When Mo4WFe5Sr10O30 (#2) is calculated with r²SCAN+U, the minimum molybdenum–oxygen bond distance d_min is 1.87 angstrom, the minimum tungsten–oxygen bond distance d_min is 1.90 angstrom, the minimum iron–oxygen bond distance d_min is 1.94 angstrom and the minimum strontium–oxygen bond distance d_min is 2.58 angstrom. We ran DFT-r2SCAN on Y4CuAg2Al (R-3m) and found that its minimum yttrium–copper bond distance d_min is 2.99 angstrom, its minimum yttrium–silver bond distance d_min is 3.04 angstrom and its minimum yttrium–aluminum bond distance d_min is 3.15 angstrom. We ran DFT-r2SCAN on GaCu2Pd5 (#55) and found that its minimum palladium–gallium bond distance d_min is 2.51 angstrom and its minimum palladium–copper bond distance d_min is 2.60 angstrom. We ran DFT-r2SCAN on CoFe4Si (#123) and found that its minimum iron–silicon bond distance d_min is 2.41 angstrom, its minimum Fe–Fe interatomic distance is 2.45 angstrom and its minimum iron–cobalt bond distance d_min is 2.46 angstrom. We ran DFT-r2SCAN on ZnMg4 (#87) and found that its minimum magnesium–zinc bond distance d_min is 2.98 angstrom. When Ti3SnC (Cmcm) is calculated with DFT-r2SCAN, the minimum titanium–carbon bond distance d_min is 2.11 angstrom and the minimum titanium–tin bond distance d_min is 2.86 angstrom. We ran r²SCAN+rVV10 on BaTeS2 (#44) and found that its minimum tellurium–sulfur bond distance d_min is 2.41 angstrom and its minimum barium–sulfur bond distance d_min is 3.18 angstrom. We ran DFT-r2SCAN on AlPdF6 (#2) and found that its minimum aluminum–fluorine bond distance d_min is 1.76 angstrom and its minimum palladium–fluorine bond distance d_min is 1.96 angstrom. When Cr2OCl2 (#70) is calculated with r²SCAN+U, the minimum chromium–oxygen bond distance d_min is 2.01 angstrom and the minimum chromium–chlorine bond distance d_min is 2.39 angstrom. We ran r²SCAN+rVV10 on ZrZn6Ba6S14 (#140) and found that its minimum zinc–sulfur bond distance d_min is 2.28 angstrom, its minimum zirconium–sulfur bond distance d_min is 2.46 angstrom and its minimum barium–sulfur bond distance d_min is 3.13 angstrom. We ran DFT-r2SCAN on PtRaPoO6 (#149) and found that its minimum platinum–oxygen bond distance d_min is 2.00 angstrom, its minimum polonium–oxygen bond distance d_min is 2.09 angstrom and its minimum radium–oxygen bond distance d_min is 2.76 angstrom. When HfSc3 (#25) is calculated with DFT-r2SCAN, the minimum scandium–hafnium bond distance d_min is 3.18 angstrom and the minimum Sc–Sc interatomic distance is 3.20 angstrom. When Ta4C2N (#166) is calculated with DFT-r2SCAN, the minimum tantalum–carbon bond distance d_min is 2.16 angstrom and the minimum tantalum–nitrogen bond distance d_min is 2.27 angstrom. We ran DFT-r2SCAN on CaP3 (#2) and found that its minimum P–P interatomic distance is 2.18 angstrom and its minimum calcium–phosphorus bond distance d_min is 2.91 angstrom. When HfFeSi2 (Pnma) is calculated with DFT-r2SCAN, the minimum iron–silicon bond distance d_min is 2.26 angstrom and the minimum hafnium–silicon bond distance d_min is 2.70 angstrom. When KErIn2Br6 (R3) is calculated with r²SCAN+rVV10, the minimum erbium–bromine bond distance d_min is 2.74 angstrom, the minimum potassium–bromine bond distance d_min is 3.13 angstrom and the minimum indium–bromine bond distance d_min is 3.23 angstrom. When CeRh3 (Pm-3m) is calculated with DFT-r2SCAN, the minimum cerium–rhodium bond distance d_min is 2.85 angstrom. We ran r²SCAN+rVV10 on NpU2Tl3Te6 (#12) and found that its minimum neptunium–tellurium bond distance d_min is 3.16 angstrom, its minimum uranium–tellurium bond distance d_min is 3.16 angstrom and its minimum thallium–tellurium bond distance d_min is 3.44 angstrom. When Pt2SbS6 (#12) is calculated with r²SCAN+rVV10, the minimum platinum–sulfur bond distance d_min is 2.38 angstrom and the minimum antimony–sulfur bond distance d_min is 2.62 angstrom. We ran DFT-r2SCAN on AuCs2F6 (#12) and found that its minimum gold–fluorine bond distance d_min is 1.94 angstrom and its minimum cesium–fluorine bond distance d_min is 3.06 angstrom. When Sn3Au2PdCa3 (#189) is calculated with DFT-r2SCAN, the minimum palladium–tin bond distance d_min is 2.81 angstrom, the minimum gold–tin bond distance d_min is 2.91 angstrom and the minimum calcium–palladium bond distance d_min is 3.09 angstrom. When Ga2Co3Ta (#164) is calculated with DFT-r2SCAN, the minimum cobalt–gallium bond distance d_min is 2.53 angstrom and the minimum tantalum–cobalt bond distance d_min is 2.53 angstrom. We ran r²SCAN+rVV10 on Sr4PSe2Br (#10) and found that its minimum strontium–phosphorus bond distance d_min is 3.02 angstrom, its minimum strontium–selenium bond distance d_min is 3.04 angstrom and its minimum strontium–bromine bond distance d_min is 3.17 angstrom. When CoNiMgO4 (#74) is calculated with r²SCAN+U, the minimum cobalt–oxygen bond distance d_min is 1.91 angstrom, the minimum nickel–oxygen bond distance d_min is 1.91 angstrom and the minimum magnesium–oxygen bond distance d_min is 1.93 angstrom.